Q: What does r2SCAN+rVV10 give for As7Cl3 (space group P-3, trigonal)?
A: The conventional cell volume is 538.8 Å³ and the number of formula units Z is 2.

Task: estimate the DFT-r2SCAN result for GdGaO2 (space group P2_1/m, monoclinic).
Answer: conventional cell volume 129.0 Å³ and number of atoms in the cell 8

Task: estimate the r2SCAN+rVV10 result for Cs9AsTe3 (space group Pm-3m, cubic).
Answer: conventional cell volume 679.2 Å³ and number of formula units Z 1

Task: estimate the PET-OMat-S+D3(BJ) (machine-learned potential) result for aluminium tantalate (space group C2/m, monoclinic).
Answer: conventional cell volume 286.0 Å³ and number of atoms in the cell 24

Q: What does OFR2 give for Ta3NbNi2 (space group Fmm2, orthorhombic)?
A: The conventional cell volume is 366.7 Å³ and the number of formula units Z is 4.

Q: What does r2SCAN+rVV10 give for Mg6PbO8 (space group Fm-3m, cubic)?
A: The conventional cell volume (60 atoms) is 633.9 Å³.

Task: estimate the DFT-PBEsol result for CaZn2P2 (space group P-3m1).
Answer: conventional cell volume 92.66 Å³ and number of atoms in the cell 5

Task: estimate the DFT (LDA) result for AgCuPtSn (space group F-43m, cubic).
Answer: conventional cell volume (Z = 4) 249.8 Å³ and volume per atom 15.62 Å³

Q: What does DFT-PBEsol give for La6Sb2Se3S (space group C2, monoclinic)?
A: The conventional cell volume is 694.1 Å³ and the number of formula units Z is 2.

Task: estimate the DFT-r2SCAN result for GaAsSe (space group Pm).
Answer: conventional cell volume 156.5 Å³ and number of formula units Z 2

Q: What does DFT-r2SCAN give for Hf2RuPdP2 (space group I-42d, tetragonal)?
A: The conventional cell volume is 421.8 Å³ and the number of atoms in the cell is 24.

Q: What does DFT-r2SCAN give for VZnGa2 (space group I-4m2, tetragonal)?
A: The conventional cell volume (Z = 2) is 115.2 Å³.

Q: What does mBEEF give for SrY2Cl8 (space group P4/mmm, tetragonal)?
A: The conventional cell volume (11 atoms) is 304.1 Å³.

Q: What does DFT-r2SCAN give for BaSrH3Br (space group C2/m)?
A: The conventional cell volume (24 atoms) is 478.6 Å³.

Task: estimate the DFT-PBEsol result for Na2LiAlH6 (space group Fm-3m).
Answer: conventional cell volume (Z = 4) 386.7 Å³ and volume per atom 9.667 Å³

Q: What does MS0 give for MgBePb2P4 (space group I-4, tetragonal)?
A: The conventional cell volume is 375.3 Å³ and the number of atoms in the cell is 16.

Q: What does mBEEF give for Ti8CO (space group Fm-3m, cubic)?
A: The conventional cell volume is 581.1 Å³ and the number of formula units Z is 4.

Task: estimate the DFT-r2SCAN result for Y5Ga3N8 (space group C222).
Answer: conventional cell volume (32 atoms) 414.9 Å³ and volume per atom 12.97 Å³

Task: estimate the SevenNet-0 (machine-learned potential) result for brookite titania (space group Pbca, orthorhombic).
Answer: conventional cell volume 265.4 Å³ and number of formula units Z 8

Task: estimate the DFT-r2SCAN result for Th2Ni4ZnSi3 (space group P-4m2).
Answer: conventional cell volume 158.2 Å³ and number of atoms in the cell 10

Task: estimate the DFT (LDA) result for InAlSe2 (space group Cc).
Answer: conventional cell volume 393.2 Å³ and number of formula units Z 4

Task: estimate the optB88-vdW result for Ni6SbSe2 (space group I4mm, tetragonal).
Answer: conventional cell volume (Z = 2) 259.1 Å³ and volume per atom 14.39 Å³

Task: estimate the DFT-PBE result for antiperovskite Ti3TlN.
Answer: conventional cell volume (Z = 1) 74.70 Å³

Task: estimate the PET-OMat-S (machine-learned potential) result for VCr2Mn3 (space group P4/mmm, tetragonal).
Answer: conventional cell volume 68.29 Å³ and number of formula units Z 1